First-principles data

cubic Pr3Sb5O12 (I-43m) by r2SCAN shifted to the HSE06 gap (remark: 4f levels left out) -> refractive index at long wavelengths 2.09, electronic permittivity 4.38, refractive index at 589 nm 2.17, Abbe number 21, onset of direct absorption at 1 per μm 4.28 eV, calculated onset above band gap 0.00 eV
orthorhombic KTl2Sb (Cmcm), 121Sb Mössbauer parameters by r2SCAN+rVV10 -> isomer shift against InSb (Sb) -1.23 mm/s, quadrupole coupling (Sb) 7.95 mm/s, field gradient Vzz (Sb) -18.1 ×10²¹ V/m², field gradient's asymmetry (Sb) 0.59
trigonal RuTlTeO6 (P312) by PBEsol+DMFT -> largest lasting moment of a d shell in the paramagnet 0.896 μB, largest instantaneous moment of a d shell 1.668 μB
rhombohedral Ba3SrZn2W2O12 (R3m), potassium on the barium site, 3a site (0, 0, 0.25), most favorable growth conditions for the defect by r2SCAN with HSE06 band edges -> formation energy with Fermi level at valence band top (charge +1) 1.22 eV, formation energy with Fermi level at valence band top (charge 0) 1.70 eV, formation energy with Fermi level at valence band top (charge -1) 2.45 eV